Computed values

DFT (r2SCAN) predicts that ScCoPtAl (F-43m, No. 216) has a plasma frequency of 4.11 eV, a rms Fermi velocity of 5.82 ×10⁵ m/s and a resistivity times mean free path of 17.8 ×10⁻¹⁶ Ω m².
DFT (r2SCAN) gives BaPt2Zn4 (P42/mnm, No. 136) a plasma frequency of 4.81 eV, a rms Fermi velocity of 7.84 ×10⁵ m/s, a resistivity times mean free path of 17.5 ×10⁻¹⁶ Ω m², a lowest plasma frequency of 4.11 eV, a highest plasma frequency of 5.97 eV and a resistivity times mean free path along best axis of 11.9 ×10⁻¹⁶ Ω m².
DFT (r2SCAN) predicts that Zr3Ir7Si4 (C2/m, No. 12) has a plasma frequency of 2.87 eV, a rms Fermi velocity of 3.61 ×10⁵ m/s, a resistivity times mean free path of 23.4 ×10⁻¹⁶ Ω m², a lowest plasma frequency of 2.52 eV, a highest plasma frequency of 3.29 eV and a resistivity times mean free path along best axis of 18.3 ×10⁻¹⁶ Ω m².
DFT (r2SCAN) predicts that MgGaSn (P-1) has a plasma frequency of 5.97 eV, a rms Fermi velocity of 9.98 ×10⁵ m/s, a resistivity times mean free path of 14.8 ×10⁻¹⁶ Ω m², a lowest plasma frequency of 4.86 eV, a highest plasma frequency of 7.21 eV and a resistivity times mean free path along best axis of 11.0 ×10⁻¹⁶ Ω m².
DFT (r2SCAN) predicts that Cs2Cu3ZnF12 (R-3m, No. 166) has a plasma frequency of 1.21 eV, a rms Fermi velocity of 1.74 ×10⁵ m/s, a resistivity times mean free path of 76.6 ×10⁻¹⁶ Ω m², a lowest plasma frequency of 0.09 eV, a highest plasma frequency of 1.48 eV and a resistivity times mean free path along best axis of 51.3 ×10⁻¹⁶ Ω m².
DFT (r2SCAN) predicts that Y3Rh2In3 (P-62m, No. 189) has a plasma frequency of 3.93 eV, a rms Fermi velocity of 4.75 ×10⁵ m/s, a resistivity times mean free path of 16.8 ×10⁻¹⁶ Ω m², a lowest plasma frequency of 3.30 eV, a highest plasma frequency of 4.95 eV and a resistivity times mean free path along best axis of 12.0 ×10⁻¹⁶ Ω m².
DFT (r2SCAN) predicts that VCr3 (Fm-3m) has a plasma frequency of 5.18 eV, a rms Fermi velocity of 4.77 ×10⁵ m/s, a resistivity times mean free path of 9.54 ×10⁻¹⁶ Ω m² and a spin polarisation of current of -14 %.
DFT (r2SCAN) gives Sc3CoAg (Fmmm, No. 69) a plasma frequency of 2.33 eV, a rms Fermi velocity of 2.63 ×10⁵ m/s, a resistivity times mean free path of 25.3 ×10⁻¹⁶ Ω m², a lowest plasma frequency of 1.97 eV, a highest plasma frequency of 2.61 eV and a resistivity times mean free path along best axis of 22.4 ×10⁻¹⁶ Ω m².
DFT (r2SCAN) gives Ba2Pt6BSb (R-3m, No. 166) a plasma frequency of 2.07 eV, a rms Fermi velocity of 2.78 ×10⁵ m/s, a resistivity times mean free path of 37.3 ×10⁻¹⁶ Ω m², a lowest plasma frequency of 1.84 eV, a highest plasma frequency of 2.18 eV and a resistivity times mean free path along best axis of 34.3 ×10⁻¹⁶ Ω m².
DFT (r2SCAN) gives La2RuCu3 (Cm, No. 8) a plasma frequency of 2.47 eV, a rms Fermi velocity of 3.33 ×10⁵ m/s, a resistivity times mean free path of 28.0 ×10⁻¹⁶ Ω m², a lowest plasma frequency of 2.00 eV, a highest plasma frequency of 2.98 eV and a resistivity times mean free path along best axis of 19.6 ×10⁻¹⁶ Ω m².
DFT (r2SCAN) gives Hf3Ni2PtZn3 (P-62m, No. 189) a plasma frequency of 3.97 eV, a rms Fermi velocity of 4.09 ×10⁵ m/s, a resistivity times mean free path of 13.4 ×10⁻¹⁶ Ω m², a lowest plasma frequency of 3.31 eV, a highest plasma frequency of 5.03 eV and a resistivity times mean free path along best axis of 8.53 ×10⁻¹⁶ Ω m².
DFT (r2SCAN) predicts that Zr3PdZn2 (P4/mmm, No. 123) has a plasma frequency of 2.88 eV, a rms Fermi velocity of 3.06 ×10⁵ m/s, a resistivity times mean free path of 20.8 ×10⁻¹⁶ Ω m², a lowest plasma frequency of 2.47 eV, a highest plasma frequency of 3.06 eV and a resistivity times mean free path along best axis of 19.5 ×10⁻¹⁶ Ω m².